Mo3Ag (Cmmm) was studied in r2SCAN+rVV10, where its volume per atom equals 16 Å³ per atom.
m-Ni₄B₃ was studied in r2SCAN, where its interband ε2 at 0.5 eV equals 70, its interband ε2 at 0.75 eV equals 46, its interband ε2 at 1 eV equals 33, its interband ε2 at 1.25 eV equals 24, its interband ε2 at 1.5 eV equals 23 and its interband ε2 at 2 eV equals 22.
trigonal Ag₂CaS₂ (P3̄m1, No. 164) was studied in r2SCAN, where its harmonic mean of the directional hole effective masses equals 0.489 m0.
Within HSE06, neutral antisite Al on the Fe sublattice (Al_{Fe}) (next to 4 Al, 3 Co and 7 Fe) in rhombohedral Al₂CoFe₄ (R3̄m, No. 166) (28-atom supercell) is found to have a DOS within ~0.4 eV of EF of 0.313 states/eV per atom, a spin polarization near the Fermi level of -28.54 %, a total spin magnetic moment of the cell of 44.35 μ_B and a largest local magnetic moment (spin contribution) of 2.931 μ_B.
Sc2AgGa3 (Pmm2) was studied in HSE06, where its incompressibility equals 89 GPa.
tetragonal ZnRhV (P4/nmm, No. 129) (biaxial ε∥ = -2%, (001) plane) was studied in HSE06 (remark: without LO-TO splitting), where its highest-frequency Γ mode without LO–TO splitting equals 379 cm⁻¹.
Within PBEsol, Si replacing Ge (Si_{Ge}) (next to 4 Ir and 5 Ni) in orthorhombic Ni₃IrGe₂ (Pmc2₁, No. 26) (substitution level 1/8) is found to have a DOS within ~0.4 eV of EF of 0.414 states/eV per atom.
CuRuF6 (P-1) (at 600 K) was studied in r2SCAN, where its cutoff frequency for 50% of the phonon heat transport equals 61 cm⁻¹ and its cutoff frequency for 90% of the phonon heat transport equals 208 cm⁻¹.
Within PBEsol, tetragonal Bi₂ZnSr (I4/mmm, No. 139) is found to have a magnetic moment per atom of 0.0 μB per atom.
A Ru interstitial (Ruᵢ) in 2H-tungsten disulfide (growth conditions giving the lowest defect formation energy) was studied in r2SCAN+rVV10 with HSE06 band edges, where its defect formation enthalpy with the Fermi energy at midgap equals 3.28 eV.
NaNbCl6 (P21/c) was studied in HSE06, where its calculated Eg (direct) equals 3.39 eV and its calculated band gap including spin-orbit coupling equals 3.38 eV.
tetragonal Be₄CsP₃ (P4/mmm, No. 123) (under an applied pressure of 4 GPa) was studied in LDA, where its calculated band gap Eg equals 0.5 eV.